First-principles data

Crystal	Symmetry	System	Method	Result
NaLi2F3	Cmc2_1	-	DD-r²SCANH	offset of the lowest direct gap above the band gap computed with DD-r²SCANH 0.00 eV
Li2Ce3P2O4	I4/mmm	temperature: 300	Boltzmann equation in PET-OMat, on a structure that the potential relaxed and DFT didn't	orientationally averaged κ_ph at room temperature from the BTE with MLIP force constants 6.67 W/(m K); lattice thermal conductivity along the most conductive direction at room temperature from the Boltzmann transport equation with a machine-learned potential 8.97 W/(m K); lattice contribution to the thermal conductivity at room temperature, minimized over direction (Boltzmann equation, ML interatomic potential) 2.05 W/(m K); anisotropy factor κ_lat(max)/κ_lat(min) at room temperature from the BTE with MLIP force constants 4.38; average isotopically pure lattice thermal conductivity at room temperature (BTE, machine-learning potential) 6.84 W/(m K); MLIP-BTE average phonon linewidth normalized by frequency at room temperature 1.8 %
Ti2TcMn	Fm-3m	-	DFT (PBEsol)	heat of formation -0.34 eV per atom
Sn12As2P7	P-3m1	-	r2SCAN meta-GGA	heat of formation 0.00 eV per atom